Calculated properties

trigonal CeNa$_2$F$_6$ in No. 150 / DFT (r2SCAN) / E(VB) − E(VB−1): 0.00 eV
TaSb3O8 in P1 / DFT (r2SCAN) / E(VB) − E(VB−1): 0.04 eV
orthorhombic K$_2$BrClF$_8$ in Immm, orthorhombic / DFT (r2SCAN) / E(VB) − E(VB−1): 0.62 eV
monoclinic strontium lanthanum fluoride (SrLa$_5$F$_{17}$) in Cm, monoclinic / DFT (r2SCAN) / E(VB) − E(VB−1): 0.00 eV
orthorhombic BaSrMgAsP in Cmc2$_1$, orthorhombic / r²SCAN+rVV10 / E(VB) − E(VB−1): 0.01 eV
trigonal lithium strontium scandium bromide (LiSrScBr$_6$) in P$\bar{3}$1c, trigonal / r²SCAN+rVV10 / E(VB) − E(VB−1): 0.00 eV
rhombohedral KAtBr$_2$ in R$\bar{3}$m, rhombohedral / r²SCAN+rVV10 / E(VB) − E(VB−1): 0.00 eV
tetragonal potassium barium bismuth hydride (K$_2$BaBiH) in P4/mmm, tetragonal / r²SCAN+rVV10 / E(VB) − E(VB−1): 0.00 eV
Te3Br in P-1 / r²SCAN+rVV10 / E(VB) − E(VB−1): 0.41 eV
monoclinic rubidium lead bromide (Rb$_2$Pb$_3$Br$_8$) in C2/m, monoclinic / r²SCAN+rVV10 / E(VB) − E(VB−1): 0.01 eV
orthorhombic cesium sodium silicide (Cs$_3$NaSi$_4$) in Cmcm, orthorhombic / DFT (r2SCAN) / E(VB) − E(VB−1): 0.00 eV
trigonal SrIrIO$_6$ in P312, trigonal / DFT (r2SCAN) / E(VB) − E(VB−1): 0.01 eV
triclinic KAg(SO$_4$)$_2$ in P$\bar{1}$, triclinic / DFT (r2SCAN) / E(VB) − E(VB−1): 0.12 eV
(NH4)2SiF6 in P63mc / r²SCAN+rVV10 / E(VB) − E(VB−1): 0.00 eV
rhombohedral BiSb$_3$Te$_6$ in R3m, rhombohedral / r²SCAN+rVV10 / E(VB) − E(VB−1): 0.32 eV
orthorhombic BaH$_2$TeO$_2$F$_4$ in Pmn2$_1$, orthorhombic / DFT (r2SCAN) / E(VB) − E(VB−1): 0.00 eV
NaZnAsS3 in P21/m / r²SCAN+rVV10 / E(VB) − E(VB−1): 0.17 eV
Sr3LuRhO6 in R-3c / DFT (r2SCAN) / E(VB) − E(VB−1): 0.14 eV
K3Na2TlCl6 in C2/m / r²SCAN+rVV10 / E(VB) − E(VB−1): 1.06 eV
monoclinic Cu$_2$ZnSiTeSe$_3$ in Cm, monoclinic / DFT (r2SCAN) / E(VB) − E(VB−1): 0.04 eV
orthorhombic MgAlON in Pca2$_1$, orthorhombic / DFT (r2SCAN) / E(VB) − E(VB−1): 0.29 eV
triclinic C$_{18}$H$_{22}$N$_8$O$_2$S$_2$ in P$\bar{1}$, triclinic / r²SCAN+rVV10 / E(VB) − E(VB−1): 0.11 eV
orthorhombic tin oxide (SnO$_2$) in Pnma, orthorhombic / DFT (r2SCAN) / E(VB) − E(VB−1): 0.00 eV
monoclinic bismuth tin sulfide (Bi$_2$SnS$_4$) in C2/m, monoclinic / r²SCAN+rVV10 / E(VB) − E(VB−1): 1.02 eV